DFT results

Calculations on amorphous Ge0.18Sb0.42Te0.17S0.23 with r2SCAN+rVV10 (remark: a learned potential made the glass) yield a density (d) of 5.211 g cm⁻³, a Young's modulus of 27.947 GPa, an average coordination number Z of 2.893, an average bond length d_avg of 2.679 Å and a formation energy E_f of -0.021 eV atom⁻¹.